formula  symmetry  functional  result
Hg₃ZnTe₄  I4̄2m  GAM  cell volume V 596.8 Å³; number of formula units Z 2
BiSe₂Cl₄  P1̄  rev-vdW-DF2  cell volume V 417.4 Å³; number of formula units Z 2; volume per atom 29.81 Å³